r2SCAN run on matlockite-type lead fluorobromide finished: ΔE_hull = 0.0 meV atom⁻¹, cohesive energy (E_coh) = 3.54 eV per atom, mass per unit volume = 7.52 g cm⁻³, ΔHf (incl. SOC) = -1.742 eV per atom
r2SCAN run on NaSn4P3O12 (R3c, no. 161) finished: ΔE_hull = 0.0 meV atom⁻¹, cohesive energy (E_coh) = 4.99 eV per atom, mass per unit volume = 3.98 g cm⁻³, ΔHf (incl. SOC) = -2.064 eV per atom; vs experiment: density = 4.099 g/cm³ (calculated from X-ray cell, X-ray diffraction)
r2SCAN run on OsAg3Na2O6 (C2/m, no. 12) finished: ΔE_hull = 10 meV atom⁻¹, cohesive energy (E_coh) = 3.97 eV per atom, mass per unit volume = 6.44 g cm⁻³, ΔHf (incl. SOC) = -0.973 eV per atom
r2SCAN run on V4MgS8 (P-1, no. 2) finished: ΔE_hull = 7 meV atom⁻¹, cohesive energy (E_coh) = 4.60 eV per atom, mass per unit volume = 3.38 g cm⁻³
r²SCAN+U+rVV10 run on FeHCl4 (P2_1/m, no. 11) finished: ΔE_hull = 83 meV atom⁻¹, mass per unit volume = 2.18 g cm⁻³
r2SCAN run on LaP5 (lanthanum pentaphosphide) (P2_1/m, no. 11) finished: ΔE_hull = 0.0 meV atom⁻¹, cohesive energy (E_coh) = 4.17 eV per atom, mass per unit volume = 3.67 g cm⁻³
r2SCAN run on Sr(OH)Cl (strontium hydroxychloride) (P6_3mc, no. 186) finished: ΔE_hull = 0.0 meV atom⁻¹, cohesive energy (E_coh) = 4.42 eV per atom, mass per unit volume = 3.13 g cm⁻³
r²SCAN+U run on Na3FeSiO7B (P2_1/m, no. 11) finished: ΔE_hull = 41 meV atom⁻¹, mass per unit volume = 3.03 g cm⁻³
r2SCAN run on AgAsO3 (C2/c) finished: ΔE_hull = 39 meV atom⁻¹, cohesive energy (E_coh) = 3.80 eV per atom, mass per unit volume = 5.36 g cm⁻³
r2SCAN run on Be2Ac2SiO7 (P-42_1m, no. 113) finished: ΔE_hull = 28 meV atom⁻¹, cohesive energy (E_coh) = 6.63 eV per atom, mass per unit volume = 6.72 g cm⁻³, ΔHf (incl. SOC) = -3.357 eV per atom
r²SCAN+rVV10 run on Na3Mn2Se4 (C2/c) finished: ΔE_hull = 20 meV atom⁻¹, cohesive energy (E_coh) = 3.43 eV per atom, mass per unit volume = 3.89 g cm⁻³
r²SCAN+U run on RhTiF6 (P-1) finished: ΔE_hull = 65 meV atom⁻¹, mass per unit volume = 4.16 g cm⁻³
r²SCAN+rVV10 run on PtFr2P2 (Cmcm, no. 63) finished: ΔE_hull = 0.0 meV atom⁻¹, mass per unit volume = 7.15 g cm⁻³, ΔHf (incl. SOC) = -0.620 eV per atom
r²SCAN+U run on W3NpRb2O12 (R-3m, no. 166) finished: ΔE_hull = 51 meV atom⁻¹, mass per unit volume = 6.51 g cm⁻³
r2SCAN run on Ba2GdPaO6 (C2/m) finished: ΔE_hull = 0.0 meV atom⁻¹, cohesive energy (E_coh) = 6.75 eV per atom, mass per unit volume = 7.40 g cm⁻³, ΔHf (incl. SOC) = -3.612 eV per atom
r²SCAN+U run on Cu3O6S (P2_1, no. 4) finished: ΔE_hull = 79 meV atom⁻¹, mass per unit volume = 4.76 g cm⁻³
r2SCAN run on Sc2Cu2Ba4O9 (Fmmm, no. 69) finished: ΔE_hull = 8 meV atom⁻¹, cohesive energy (E_coh) = 5.62 eV per atom, mass per unit volume = 5.56 g cm⁻³
r2SCAN run on SnHg2F8 (C2/m, no. 12) finished: ΔE_hull = 6 meV atom⁻¹, cohesive energy (E_coh) = 3.13 eV per atom, mass per unit volume = 7.04 g cm⁻³, ΔHf (incl. SOC) = -2.091 eV per atom
r²SCAN+rVV10 run on MgLa2S4 (Pnma, no. 62) finished: ΔE_hull = 102 meV atom⁻¹, cohesive energy (E_coh) = 5.42 eV per atom, mass per unit volume = 3.64 g cm⁻³
r2SCAN run on Pt2Ca3Sr4 (C2/m, no. 12) finished: ΔE_hull = 67 meV atom⁻¹, cohesive energy (E_coh) = 3.25 eV per atom, mass per unit volume = 4.25 g cm⁻³, ΔHf (incl. SOC) = -0.465 eV per atom
r²SCAN+U run on CrCoLiO4 (C2/c, no. 15) finished: ΔE_hull = 95 meV atom⁻¹, mass per unit volume = 4.49 g cm⁻³
r²SCAN+U run on MnBO3 (R-3, no. 148) finished: ΔE_hull = 14 meV atom⁻¹, mass per unit volume = 4.12 g cm⁻³
r2SCAN run on ZnCaNa2As2 (Pmc2_1, no. 26) finished: ΔE_hull = 0.0 meV atom⁻¹, cohesive energy (E_coh) = 2.74 eV per atom, mass per unit volume = 3.81 g cm⁻³
r²SCAN+U run on CrPaO4 (Pbcn) finished: ΔE_hull = 0.0 meV atom⁻¹, mass per unit volume = 7.70 g cm⁻³, ΔHf (incl. SOC) = -3.322 eV per atom